Computed values

Compound & Space group & System & Theory & Result \\
\hline
ZnBeTe$_{2}$ & Cm, #8 & - & r2SCAN+rVV10 & shear modulus G 31.7 GPa; Young's modulus of elasticity 80.0 GPa; Poisson ratio 0.26; mass per unit volume 5.43 g/cm^3; B 55.9 GPa; Ranganathan–Ostoja-Starzewski anisotropy index 0.22 \\
ZrTi3Pt4In2Sb2 & C2 & on the lattice of ZrTi3Ni4In2Sb2 & PBEsol & hole effective mass (harmonic mean over directions) 0.913 m_0 \\